Simulation summary

Ti₂O₃ (space group Cm, #8) | r2SCAN+U | volume of the conventional unit cell (20 atoms) 220.8 Å³
RbTlGeS₃ (space group C2/m, #12) | r2SCAN+rVV10 | cell volume V 678.5 Å³ | number of atoms in the cell 24